DFT results

Ta2W (I4/mmm) | DFT (r2SCAN) | unit cell volume 103.4 Å³ | number of formula units Z 2
Li2TeO4 (lithium tellurate) (No. 91) | MACE-MPA-0+D3(BJ) (machine-learned potential) | unit cell volume 304.3 Å³ | number of formula units Z 4
Co3 Ge1 Pt1 Si3 (No. 146) | PET-MAD-S 1.6 (machine-learned potential) | unit cell volume (hexagonal axes, Z = 3) 284.6 Å³
Au1 Bi2 Pd5 (No. 139) | DFT (r2SCAN) | unit cell volume 286.1 Å³ | number of formula units Z 2
MgO (magnesium oxide) | WC | unit cell volume (Z = 4) 75.12 Å³ | volume per atom 9.390 Å³
Ba1 In1 Rh2 (No. 194) | DFT (PBEsol) | unit cell volume 200.9 Å³ | number of formula units Z 2
Al1 Cr1 O6 Ta1 (No. 102) | DFT (r2SCAN) | unit cell volume (Z = 2) 180.0 Å³
Ga5N3SeS2 (Pmm2) | PET-OMAD-S (machine-learned potential) | unit cell volume 168.1 Å³ | number of formula units Z 1
Cu12AsSe5 (P1) | DFT (PBEsol) | unit cell volume (Z = 2) 572.8 Å³ | volume per atom 15.91 Å³
F6 Nb1 Sr1 (No. 225) | DFT (r2SCAN) | unit cell volume (32 atoms) 681.6 Å³ | volume per atom 21.30 Å³
Cs1 F1 Pb1 S1 (No. 31) | DFT (r2SCAN) | unit cell volume 220.8 Å³ | number of formula units Z 2
Al1 Ga1 P1 Sb1 (No. 160) | DFT (PBE) | unit cell volume (hexagonal axes) 305.1 Å³ | number of formula units Z 3
Au1 In5 La1 (No. 123) | vdW-DF3-opt1 | unit cell volume 175.8 Å³ | number of formula units Z 1
Hf2 O6 Pb1 Sn1 (No. 160) | DFT (r2SCAN) | unit cell volume (hexagonal axes) 432.4 Å³ | number of atoms in the cell 30
cubic spinel cadmium indate | MACE-MPA-0 (machine-learned potential) | unit cell volume (Z = 8) 809.5 Å³
Al2Se3 (aluminum selenide) (No. 44) | DFT (r2SCAN) | unit cell volume (Z = 2) 253.1 Å³